Crystal & Space group & Functional & Result \\
\hline
ruthenium & - & PBEsol & unit cell volume 26.61 Å³; number of atoms in the cell 2; volume per atom 13.30 Å³ \\
HgIBr & Pna21 & r2SCAN+rVV10 & volume of the unit cell (12 atoms) 428.3 Å³; volume per atom 35.69 Å³ \\
Cs2LiInBr6 & Fm-3m & PBE+D3 & unit-cell volume (Z = 4) 1353 Å³; volume per atom 33.84 Å³ \\
GaAl$_5$Sb$_6$ & Cm & r²SCAN & unit cell volume (Z = 2) 706.8 Å³; volume per atom 29.45 Å³ \\
Sc$_3$MnGe$_3$ & Pnma & PBE & cell volume 511.3 Å³; number of atoms in the cell 28 \\
CaCu2Sn2 & C2/m & PBEsol & volume of the conventional unit cell (10 atoms) 206.7 Å³; volume per atom 20.67 Å³ \\
Mg$_6$SiO$_8$ & Fm-3m & HSE06 & cell volume V (60 atoms) 572.4 Å³ \\
Ti$_2$ZnN MAX phase & - & HSE06 & volume of the unit cell (Z = 2) 103.9 Å³; volume per atom 12.99 Å³ \\